We ran r2SCAN+rVV10 on Ni$_{2}$VTeSe$_{2}$ (#11) and found that its density of states at the Fermi level with spin-orbit coupling is 0.47 per eV per atom.